Simulation summary

CoSn2 in I4/mcm, Ti substituting for Co, 1 in 8; PBEsol; density of states within about 0.4 eV of the Fermi level: 0.612 states/eV per atom
N3NbTa2 in #194; HSE06; density of states within about 0.4 eV of the Fermi level: 0.198 states/eV per atom
Ir2RhVY2 in #12; r2SCAN; density of states within about 0.4 eV of the Fermi level: 0.559 states/eV per atom; energy of mixing from Y2VIr3 and Y2VRh3 in the R-3m structure: -5.195 meV/atom
Mg6RhPt5 in Cmmm, -3% uniaxial strain along [010]; BEEF-vdW; density of states within about 0.4 eV of the Fermi level: 0.278 states/eV per atom; energy relative to the unstrained cell: 3.402 meV/atom; uniaxial stress, positive in tension: -2.326 GPa
ScMnAsO in P4/nmm, Hf substituting for Sc, 1 in 8; r2SCAN; density of states within about 0.4 eV of the Fermi level: 0.410 states/eV per atom; spin polarisation near the Fermi level: -5.04 %; largest spin moment on one atom: 2.212 μB
TaVIr2O8 in Immm, -0.5% biaxial strain in the (001) plane; r²SCAN+rVV10; density of states within about 0.4 eV of the Fermi level: 0.303 states/eV per atom; spin polarisation near the Fermi level: 24.83 %; largest spin moment on one atom: 1.048 μB
In3Ga3PSb5 in Pmm2, -2.4% biaxial strain in the (001) plane; N12-SX; density of states within about 0.4 eV of the Fermi level: 0.296 states/eV per atom
AgSnBi in R-3m, neutral Sn vacancy, 24-atom cell; PBEsol; density of states within about 0.4 eV of the Fermi level: 0.324 states/eV per atom
Zr5Ga4 in P63/mcm; LDA; density of states within about 0.4 eV of the Fermi level: 0.919 states/eV per atom
C2Ge3La2SiW4 in #107, under uniaxial strain of -1.6% in the [110] direction; PBEsol; density of states within about 0.4 eV of the Fermi level: 0.461 states/eV per atom; energy relative to the unstrained cell: 5.355 meV/atom; uniaxial stress, positive in tension: -6.491 GPa
xifengite (Fe5Si3); r2SCAN; density of states within about 0.4 eV of the Fermi level: 0.707 states/eV per atom; spin polarisation near the Fermi level: -61.78 %; largest spin moment on one atom: 2.292 μB [experiment: ordered moment = 1.55 μB (D8_8 (Mn5Si3 type), for Fe, 0 K, 6g site)]
La2Ir3PtSn4 in P-4m2, neutral La vacancy, 30-atom cell; HSE06; density of states within about 0.4 eV of the Fermi level: 0.543 states/eV per atom